DFT results

Calculations on NbMoTe$_{4}$ (P$\bar{6}$m2) with rVV10 yield a unit-cell volume (6 atoms) of 163.6 Å³.

With revPBE+D3, we obtain for double perovskite lanthanum magnesium titanate a volume of the conventional unit cell of 243.6 Å³ and a number of atoms in the cell of 20.

With HSE03, we obtain for AlMnIr$_{2}$ (P4/mmm) a cell volume (4 atoms) of 55.53 Å³.

With LDA, we obtain for Ga$_{2}$SnO$_{4}$ (Ama2) a conventional cell volume of 403.0 Å³ and a number of atoms in the cell of 28.